Simulation summary

crystal	space group	system	method	remark	result
LaNbO₄ (lanthanum orthoniobate)	P2/c	electrons in the conduction band	HSE06 + spin-orbit coupling	-	thermopower S with 1e+18 carriers/cm³ at 900 K -765 μV K⁻¹; thermopower S with 1e+19 carriers/cm³ at 900 K -567 μV K⁻¹; thermopower S with 1e+20 carriers/cm³ at 900 K -370 μV K⁻¹; thermopower S with 1e+21 carriers/cm³ at 900 K -180 μV K⁻¹
CuP₄N₇	Pmn2₁	electrons in the conduction band	r2SCAN + spin-orbit coupling	-	thermopower S with 1e+18 carriers/cm³ at 900 K -787 μV K⁻¹; thermopower S with 1e+19 carriers/cm³ at 900 K -589 μV K⁻¹; thermopower S with 1e+20 carriers/cm³ at 900 K -391 μV K⁻¹; thermopower S with 1e+21 carriers/cm³ at 900 K -192 μV K⁻¹
CdC₁₀N₂H₈I₂	Cmmm	holes	HSE06 + spin-orbit coupling	-	thermopower S with 1e+18 carriers/cm³ at 900 K 668 μV K⁻¹; thermopower S with 1e+19 carriers/cm³ at 900 K 469 μV K⁻¹; thermopower S with 1e+20 carriers/cm³ at 900 K 269 μV K⁻¹; thermopower S with 1e+21 carriers/cm³ at 900 K 57 μV K⁻¹
columbite-type zinc metavanadate	-	holes	HSE06 + spin-orbit coupling	-	thermopower S with 1e+18 carriers/cm³ at 900 K 853 μV K⁻¹; thermopower S with 1e+19 carriers/cm³ at 900 K 655 μV K⁻¹; thermopower S with 1e+20 carriers/cm³ at 900 K 456 μV K⁻¹; thermopower S with 1e+21 carriers/cm³ at 900 K 259 μV K⁻¹
ordered Hg₀.₈Cd₀.₂Te₀.₂Se₀.₈	I-4m2	electrons in the conduction band	r2SCAN + spin-orbit coupling	The undoped crystal's own electrons and holes change the coefficient by 10 μV/K or more up to 10¹⁸ per cm³ at 300 K, up to 10¹⁹ at 600 K and up to 10¹⁹ at 900 K, and the second set's often at heavier doping and lower temperature too. Those values hang on the gap, and on giving electrons and holes the same relaxation time. r2SCAN can close a real gap	thermopower S with 1e+18 carriers/cm³ at 900 K -65 μV K⁻¹; thermopower S with 1e+19 carriers/cm³ at 900 K -78 μV K⁻¹; thermopower S with 1e+20 carriers/cm³ at 900 K -63 μV K⁻¹
ordered Cd₀.₂Zn₀.₈Se₀.₈S₀.₂	Imm2	holes	HSE06 + spin-orbit coupling	-	thermopower S with 1e+18 carriers/cm³ at 900 K 673 μV K⁻¹; thermopower S with 1e+19 carriers/cm³ at 900 K 475 μV K⁻¹; thermopower S with 1e+20 carriers/cm³ at 900 K 283 μV K⁻¹; thermopower S with 1e+21 carriers/cm³ at 900 K 127 μV K⁻¹
rosenhahnite (Ca₃Si₃O₈(OH)₂)	-	electrons in the conduction band	r2SCAN + spin-orbit coupling	-	thermopower S with 1e+18 carriers/cm³ at 900 K -544 μV K⁻¹; thermopower S with 1e+19 carriers/cm³ at 900 K -347 μV K⁻¹; thermopower S with 1e+20 carriers/cm³ at 900 K -164 μV K⁻¹
ZnC₄O₄·2H₂O	C2/c	holes	r2SCAN + spin-orbit coupling	The holes are so heavy that they may hop rather than move in bands, which the calculation assumes	thermopower S with 1e+18 carriers/cm³ at 900 K 844 μV K⁻¹; thermopower S with 1e+19 carriers/cm³ at 900 K 645 μV K⁻¹; thermopower S with 1e+20 carriers/cm³ at 900 K 447 μV K⁻¹; thermopower S with 1e+21 carriers/cm³ at 900 K 249 μV K⁻¹